DFT results

At the DFT (r2SCAN) level, the point defect Vac_Ti[0] in scandium titanium tin nitride (ScTiSnN) in P63mc, #186 (32-site supercell, all Δμ = 0 relative to the elemental phases) shows a formation energy E_f of 2.31 eV.
At the DFT (r2SCAN) level, BaMgMo3O8 in P63mc shows a calculated energy gap of 1.17 eV.
According to r2SCAN+rVV10, Zr2GeSiTe2 in P-4m2, #115 (remark: metallic, and in good metals electrons carry most of the heat) has a r²SCAN Wiedemann-Franz electronic thermal conductivity κel at 300 K of 38 W/m·K, a B/G ratio of 1.20, a longitudinal speed of sound of 4.08 km s⁻¹, a transverse sound velocity of 2.57 km s⁻¹, a mean sound speed of 2.82 km s⁻¹, a Debye temperature TD of 297 K and a glass limit of κ_lat of 0.64 W/m·K.
According to DFT (r2SCAN), the Ba-Ag-In-Sn compound BaAgIn2Sn in Imm2, #44 has a shortest Ag–In bond length of 2.87 Å, a shortest In–Sn bond length of 2.88 Å, an In–In nearest-neighbor distance of 2.89 Å and a shortest Ba–Sn bond length of 3.70 Å.
According to DFT (r2SCAN), Ca2MgPt2In3 in Cm has a L* of 75, a CIELAB red-green coordinate a* of 4, a colour coordinate b* of -3 and a chroma C* of 5.
According to r2SCAN+rVV10, the Ti (0001)–polar orthorhombic hafnia-type ZrO2 (210) interface has an interface distance d_int of 1.27 Å.
At the r2SCAN+rVV10 level, CsCuZrBr6 in C2 shows a conduction-band effective mass along a of 2.0 m_e and an effective mass of electrons along the crystallographic b axis of 4.0 m_e.
According to rVV10, plutonium bismuth phosphide (Pu4BiP3) in Pm-3m, #221 has a formation energy per atom of -0.96 eV per atom.
According to DFT (r2SCAN), copper tin tungsten selenide (Cu6SnWSe8) in F-43m, #216 has an energy separation between the two highest valence bands of 0.00 eV.
According to r2SCAN+rVV10, CH2ClI in Pna21 has a 2p-projected electron count per C site in the occupied bands of 3.2, a 1s-projected electron count per H site in the occupied bands of 0.6, a band center ε_1s − E_VBM of occupied H states of -5.91 eV, a 5p-projected electron count per I site in the occupied bands of 5.0, a band center ε_5p − E_VBM of occupied I states of -1.03 eV and a 3p-projected electron count per Cl site in the occupied bands of 5.2.
According to HSE06 + SOC, holes in zircon-type scandium arsenate has a thermoelectric power (TEP) at 900 K with doping of 1e+18 per cubic centimetre of 860 μV/K, a thermoelectric power (TEP) at 900 K with doping of 1e+19 per cubic centimetre of 661 μV/K, a thermoelectric power (TEP) at 900 K with doping of 1e+20 per cubic centimetre of 463 μV/K and a thermoelectric power (TEP) at 900 K with doping of 1e+21 per cubic centimetre of 269 μV/K.
At the r2SCAN+U level, iron(II) selenate in Pnma, #62 shows an AFM–PM transition temperature TN of 34 K, a T_ord (mean field) of 40 K, a θCW of -36 K, a magnon bandwidth of 5.6 meV, a maximum spin-wave velocity of 2.8 km s⁻¹ and a spin-wave velocity along the slowest direction of 2.2 km s⁻¹.
At the r2SCAN+U level, neptunium trioxide in I4/mcm, #140 shows a mean atoms-in-molecules (AIM) basin volume for Np of 14.8 Å^3 and a mean atoms-in-molecules (AIM) basin volume for O of 17.2 Å^3.
According to r2SCAN+rVV10, C10H6N2S2 in C2/c has an electric field gradient Vzz at N of -9.81 ×10²¹ V/m², an asymmetry parameter of the electric field gradient at N of 0.34, an unsigned quadrupole coupling constant (QCC) of N of 4.85 MHz, a highest NQR transition frequency for N of 4.05 MHz, an electric field gradient Vzz at S of -28.3 ×10²¹ V/m² and an asymmetry parameter of the electric field gradient at S of 0.62.
At the DFT (r2SCAN) level, YRu2BC in Cmcm, #63 shows an electric field gradient Vzz at Y of 2.15 ×10²¹ V/m², an asymmetry parameter of the electric field gradient at Y of 0.04, an electric field gradient Vzz at Ru of -3.60 ×10²¹ V/m², an asymmetry parameter of the electric field gradient at Ru of 0.31, an unsigned quadrupole coupling constant (QCC) of Ru of 40.0 MHz and a highest NQR transition frequency for Ru of 11.8 MHz.
At the DFT (r2SCAN) level, La2Ag4GaAl3 in P-4m2 shows a bulk elastic modulus of 82 GPa.